Calculations on Ti2FeNiSb2 (titanium iron nickel antimonide) (R3m, no. 160) with HSE06 yield a computed band gap of 1.5 eV. Calculations on ordered In0.25Al0.75Bi (I-42m, no. 121) with r2SCAN yield a bulk modulus B of 42 GPa.